crystal  space group  system  expt.  theory  remark  result
ZnFe₂MnN  P4/mmm, no. 123  under biaxial strain of +2% in the (110) plane, other dimensions fixed  -  PBEsol+DMFT  -  max. long-lived d moment (PM state) 3.170 Bohr magnetons; max. d-shell μ_inst 3.407 Bohr magnetons
δ-erbium sesquisulfide  -  -  band gap = 2.58 eV (monoclinic, single crystal)  HSEsol  4f levels left out  calculated E_gap 2.13 eV